Computed values

Formula, Symmetry, System, Functional, Remark, Result, experiment
AlB2-type UB2, -, -, BLYP, -, ΔH_f -0.51 eV atom⁻¹, formation enthalpy -39.3 kcal/mol (298 K)
LaSiBO5 stillwellite, P31, "F at the O position (F_{O}), Wyckoff position 3a at (0.55, 0.4, 0.67), chemical potentials most favourable to the defect", r2SCAN with HSE06 band edges, further charges may be stable, energy of formation for net charge +1 with the electron chemical potential at the VBM -2.91 eV; energy of formation for net charge 0 with the electron chemical potential at the VBM 2.43 eV; energy of formation for net charge -1 with the electron chemical potential at the VBM 6.95 eV, -
Mg2AuRh intermetallic, P4/mmm, -, DFT-LDA, doubtful, Fermi velocity averaged over the Fermi surface 6.244 10⁵ m/s, -
ScMn4P2, P42/mnm, -, SevenNet-l3i5 (machine-learned potential), -, G_Hill 64.23 GPa; Young's modulus (Voigt–Reuss–Hill average) 173.5 GPa; elastic constant C11 240.5 GPa; elastic constant C12 142.4 GPa; elastic constant C13 183.1 GPa; elastic constant C33 273.8 GPa, -
Y3Au2Sn4 intermetallic, C2/m, -, r2SCAN meta-GGA, -, V/N 25.4 A^3/atom, -
K4VP2S9, Pna21, -, r2SCAN+rVV10, -, μ_V 0.90 μB, -
CuAlSiAs2S, C2221, -, r2SCANh, -, ΔH_f -0.48 eV atom⁻¹, -
Ni8N, Fm-3m, no spin, r2SCAN meta-GGA, doubtful: it includes the strain energy of another functional's geometry, ΔE relative to the ferromagnetic (FM) start 28.60 meV per Ni atom, -
Hf4As3P, P-3m1, -, r2SCAN meta-GGA, -, reflectance at 450 nm 40 %; reflectance at 550 nm 49 %; reflectance at 633 nm 52 %; reflectance at 650 nm 53 %, -
La4As3Te, Pmmm, -, r2SCAN+rVV10, -, width of the hyperbolic frequency range 0.00 eV; mean interband ε″ (800–2500 nm) 1.3, -
C15H24CrN3, R3, -, r2SCAN+rVV10, -, m*_DOS (electrons) 11 m_0; effective density of states in the conduction band at 300 K 8.6e+20 cm⁻³; gap to the next-higher conduction band in the same spin channel 0.00 eV; energy separation to the opposite-spin conduction band minimum 0.86 eV; hole effective mass 40 m_0; valence-band density-of-states effective mass 11 m_0, -
Zn2NiWO6 (zinc nickel tungsten oxide), P21/c, -, r2SCAN+U, -, abs(C_Q) for Ni 18.9 MHz; highest Ni NQR frequency 9.48 MHz; zz component of the W electric-field-gradient tensor in its principal axis system 23.9 ×10²¹ V/m²; EFG asymmetry parameter η at the W site 0.30, -